Computed values

| compound | symmetry | case | method | remark | result |
|---|---|---|---|---|---|
| Ti3SnO8 | Cmmm | (010) surface | r²SCAN | - | surface energy σ 0.72 J/m^2 |
| TiCo2Zn3 | Cmmm | - | PBEsol | - | total magnetic moment per atom 0.20 μB/atom |
| CsCOF3 | P21/c | - | r²SCAN | - | ΔH_f -2.15 eV atom⁻¹ |
| MoSi2 on AlGaN2(10-10) | - | - | r²SCAN | - | interfacial energy σ 2.25 J/m^2 |
| ScGa | Cmmm | - | r²SCAN | - | mean interband ε″ (800–2500 nm) 28 |
| Mn5Fe5C4 | P1 | - | r²SCAN | - | volume per atom 9.8 Å3/atom |
| Ag3SbTe3 | Pnma | - | r2SCAN+rVV10 | - | volume per atom 28.5 Å3/atom |
| tetragonal MgF2(100) grown on tetragonal NbO2(100) | - | - | r2SCAN+rVV10 | - | work of separation 0.937 J/m^2; minimum distance across the interface d_min 1.96 Å; interface dipole (ID) 0.647 eV |
| Zr3Cu2Al7 | R-3m | - | r²SCAN | - | N_4d(E_F) of Zr in states/(eV·Zr atom) 0.81; N_3d(E_F) of Cu in states/(eV·Cu atom) 0.070; N_3p(E_F) of Al in states/(eV·Al atom) 0.086 |
| InGaAlSb3 | Cc | - | r²SCAN | without LO-TO splitting | maximum zone-center phonon frequency (no LO-TO splitting) 311 cm-1 |
| Hf6CO | P-31c | - | r²SCAN | - | ΔH_f -1.01 eV atom⁻¹ |
| Y5Ge3/GaAs(100) Schottky contact | - | - | r²SCAN | - | interfacial energy σ -0.69 J/m^2 |